According to r2SCAN+rVV10, C18H16N2 (P-1) has a volume of the conventional unit cell (72 atoms) of 627.8 Å³ and a volume per atom of 8.720 Å³.
At the r2SCAN+D4 level, LuSeO3Cl (#62) shows a unit-cell volume of 419.3 Å³ and a number of atoms in the cell of 24.
At the DFT-PBEsol level, La4Pt4SbAs3 (#44) shows a conventional cell volume of 541.5 Å³ and a number of formula units Z of 2.
According to SevenNet-l3i5+D3(BJ) (machine-learned potential), CuGaBr4 (#12) has a unit-cell volume of 299.8 Å³ and a number of atoms in the cell of 12.